DFT results

## GdTeSe₂O [P4/nmm, no. 129]
PBEsol results
lowest Γ-point phonon frequency excluding acoustic modes (imaginary reported as negative): 35.34 cm-1

## LaZr₃ [P4/mmm, no. 123]
r2SCAN results
lowest Γ-point phonon frequency excluding acoustic modes (imaginary reported as negative): 54.48 cm-1

## MgYZnGa [F-43m]
PBEsol results
lowest Γ-point phonon frequency excluding acoustic modes (imaginary reported as negative): 125.5 cm-1

## CoNiO3 [R-3]
r2SCAN results
lowest Γ-point phonon frequency excluding acoustic modes (imaginary reported as negative): 223.4 cm-1

## LiScCl₄ [P2/m, no. 10]
rVV10 results
lowest Γ-point phonon frequency excluding acoustic modes (imaginary reported as negative): 94.40 cm-1

## Ti2NbSb [P4/mmm]
optB88-vdW results
lowest Γ-point phonon frequency excluding acoustic modes (imaginary reported as negative): 128.5 cm-1

## Hg2Cd4SeTe5 [P3m1]
PBEsol results
lowest Γ-point phonon frequency excluding acoustic modes (imaginary reported as negative): 15.95 cm-1

## Y₂PtTe [R-3m, no. 166]
SevenNet-0 (machine-learned potential) results
lowest Γ-point phonon frequency excluding acoustic modes (imaginary reported as negative): 79.85 cm-1

## ordered Sn₀.₂₅Ge₁.₇₅C [P3m1, no. 156], ε_[11-20] = +1%, uniaxial
PBEsol results
lowest Γ-point phonon frequency excluding acoustic modes (imaginary reported as negative): 41.61 cm-1

## Ba4BiTe2Br [I4/mmm]
GAM results
lowest Γ-point phonon frequency excluding acoustic modes (imaginary reported as negative): 39.73 cm-1

## Cd₂Ni₃Si [R-3m, no. 166]
PBEsol results
lowest Γ-point phonon frequency excluding acoustic modes (imaginary reported as negative): 108.6 cm-1

## Sr2GeO4 [Fddd]
r2SCAN results
lowest Γ-point phonon frequency excluding acoustic modes (imaginary reported as negative): 68.34 cm-1
orientation-averaged phonon thermal conductivity at room temperature: 5.064 W/mK
average lattice thermal conductivity of the isotopically pure crystal at room temperature: 5.086 W/mK

## Mg2LiGaS4 [I-42m]
PET-MAD-S 1.6 (machine-learned potential) results
lowest Γ-point phonon frequency excluding acoustic modes (imaginary reported as negative): 124.3 cm-1

## Cu₂ZnSiO₄ [C2/m, no. 12]
PBEsol results
lowest Γ-point phonon frequency excluding acoustic modes (imaginary reported as negative): 116.6 cm-1
orientation-averaged phonon thermal conductivity at room temperature: 14.07 W/mK
average lattice thermal conductivity of the isotopically pure crystal at room temperature: 14.36 W/mK

## spinel magnesium orthogermanate, ε_[001] = +3%, uniaxial
rigid-ion Morse (force field) results
lowest Γ-point phonon frequency excluding acoustic modes (imaginary reported as negative): 188.9 cm-1

## RbVBr₆ [C2/m, no. 12], keeping the RbVCl₆ lattice
PBEsol results
lowest Γ-point phonon frequency excluding acoustic modes (imaginary reported as negative): 33.91 cm-1

## plumbic oxide (PbO₂) [C2/m, no. 12], ε_[010] = +3%, uniaxial
r2SCAN results
lowest Γ-point phonon frequency excluding acoustic modes (imaginary reported as negative): 76.18 cm-1

## molybdenum boron carbide (Mo₂BC) [Amm2, no. 38]
PBEsol results
lowest Γ-point phonon frequency excluding acoustic modes (imaginary reported as negative): 207.5 cm-1

## Cd₂HgZnS₄ [Cm, no. 8]
HSE06 results
lowest Γ-point phonon frequency excluding acoustic modes (imaginary reported as negative): 33.93 cm-1

## CmSi₂ [I4₁/amd, no. 141]
PBEsol results
lowest Γ-point phonon frequency excluding acoustic modes (imaginary reported as negative): 81.87 cm-1

## CaSiPAs [I2₁2₁2₁, no. 24]
PBEsol results
lowest Γ-point phonon frequency excluding acoustic modes (imaginary reported as negative): 59.46 cm-1

## CsCl-type IrAl, ε_biax = +2.25% in the (110) plane
MACE-MPA-0 (machine-learned potential) results
lowest Γ-point phonon frequency excluding acoustic modes (imaginary reported as negative): 202.2 cm-1

## stannite Cu₂ZnGeTe₄, ε_[100] = +1.5%, uniaxial
PBEsol results
lowest Γ-point phonon frequency excluding acoustic modes (imaginary reported as negative): 51.29 cm-1

## NbNiCu2 [P4mm], on the lattice of MoNiCu2
HSE06 results
lowest Γ-point phonon frequency excluding acoustic modes (imaginary reported as negative): 133.2 cm-1